Simulation summary

Formula & Symmetry & Theory & Result \\
\hline
KLiSbBr$_6$ & P312 & r²SCAN+rVV10 & unit cell volume (9 atoms) 293.4 Å³ \\
Ti$_6$ZnGa & Pm$\bar{3}$ & BEEF-vdW & unit cell volume 129.9 Å³; number of formula units Z 1 \\